{"compound": "Eu3Sb4S9", "space_group": "Pnma", "method": "revPBE", "remark": "it relaxed far from the starting structure", "spin magnetic moment of Eu [μ_B]": 6.76}
{"compound": "europium iridium silicide (EuIr2Si2)", "space_group": "I4/mmm", "method": "RPBE", "spin magnetic moment of Eu [μ_B]": 6.64}